Simulation summary

Co3O4 (space group Fd-3m), element: O, hole: whole / r2SCAN, with a whole hole / first inflection of the O K edge with a whole hole 530.5 eV / first peak of the O K edge with a whole hole 531.0 eV / cross-section at the first peak of the O K edge with a whole hole 1.593 Mb / tallest peak of the O K edge with a whole hole 531.0 eV